First-principles data

DFT-PBEsol predicts that C5SiV4W2 [P3m1] has a unit cell volume of 122.0 Å³ and a number of formula units Z of 1.

DFT-r2SCAN predicts that BPt3 [Imma] has a cell volume V (Z = 4) of 219.4 Å³.

PET-MAD-S 1.6 (machine-learned potential) gives AlAs3La2 [P-6m2] a volume of the unit cell (Z = 1) of 156.9 Å³.

PET-OMat-S (machine-learned potential) gives Ba3NiO4 [R-3c] a volume of the conventional unit cell (hexagonal axes, Z = 6) of 922.3 Å³.

DFT-r2SCAN predicts that Ag2Cu7 [I4/mmm] has a conventional cell volume of 230.0 Å³ and a number of atoms in the cell of 18.

DFT-r2SCAN gives BiMnPd6 [P4/mmm] a conventional cell volume of 128.3 Å³ and a number of atoms in the cell of 8.

rev-vdW-DF2 gives SeSnTe [P3m1] (remark: doubtful: it relaxed to a cell whose proportions differ from the given one's by over 8%) a volume of the conventional unit cell of 87.05 Å³ and a number of atoms in the cell of 3.

r2SCAN+rVV10 gives MgMoN2 [P63/mmc] a unit-cell volume (Z = 2) of 76.72 Å³.